DFT results

Ti-Ru-Rh-Al compound TiRu2RhAl2 [Cmmm], +2.4% uniaxial strain along [010] by DFT-PBEsol → frequency of the lowest Γ-point optical mode (negative values denote imaginary frequencies) 127.8 cm^-1
Mg-Pt-Sn compound Mg2PtSn2 [C2/m] by DFT-r2SCAN → E_f -0.44 eV/atom
Mn2Bi [P4/nmm] by DFT (LDA) (remark: not the ground state) → density of states within about 0.2 eV of the Fermi energy 0.789 states/eV per atom, spin polarisation in the vicinity of the Fermi level -29.25 %, highest spin magnetic moment among all atomic sites 3.723 Bohr magnetons
BaZr(BO3)2 [R-3] by DFT-r2SCAN → mass density 4.37 g/cc, formation energy ΔE_cp relative to the most competing phases -23 meV atom⁻¹, atomisation energy per atom 6.89 eV/atom
V-W compound V2W5 [C2/m] by DFT-PBEsol → density of states within about 0.2 eV of the Fermi energy 0.441 states/eV per atom
Mg-Pt-Ga compound Mg2Pt9Ga [P4/mmm] by DFT-r2SCAN → NN Pt–Ga separation 2.76 Å, shortest Pt–Pt distance 2.76 Å, NN Mg–Pt separation 2.77 Å
BaCa2P2 (barium calcium phosphide) [P-3m1], (0001) face, Ca termination above P, from the bulk band edges by DFT-HSE06 → surface electron affinity 1.15 eV
Ba-Pd-Sn compound BaPdSn [P213], (001) face, 7.1 Å film by HISS → work function 3.36 eV
Ni-In-Sn compound Ni3In2Sn [P6/mmm] by DFT-r2SCAN → maximum phonon energy 33 meV
Ca2SnBi [P4/mmm] by r2SCAN+rVV10 → Drude plasma energy ħΩ_p 6.41 eV, RMS Fermi velocity 11.1 ×10⁵ m/s, ρλ 13.9 ×10⁻¹⁶ Ω m², lowest plasma frequency ω_p 3.01 eV, ω_p,max 7.56 eV, ρλ product along the best axis 10.2 ×10⁻¹⁶ Ω m²
MgGa2SnN4 [I-42m], at 600 K by DFT-r2SCAN → lattice contribution to the thermal conductivity along a within one grain of size 100 nm 14 W/m-K, single-grain lattice thermal conductivity κ_l (b axis, 100 nm grain) 14 W/m-K, phonon thermal conductivity in the c direction inside one 100 nm grain 13 W/m-K
Sr-Ag-In compound Sr2AgIn [Fm-3m] by DFT-r2SCAN → number of electrons in occupied 4d states per Ag atom 9.9, DOS-weighted average of E − E_F over occupied Ag 4d states -4.46 eV, number of electrons in occupied 5s states per In atom 1.6, DOS-weighted average of E − E_F over occupied In 5s states -5.16 eV, number of electrons in occupied 5p states per In atom 3.2, DOS-weighted average of E − E_F over occupied In 5p states -0.91 eV